First-principles data

double perovskite FeCoLa2O6 (R-3, no. 148) by DFT-PBE => net magnetic moment per f.u. 0.00 Bohr magnetons
V4Ni2O9 (Cc, no. 9) by r²SCAN+U (remark: the magnetic order is undecided) => net magnetic moment 2.00 μB per formula unit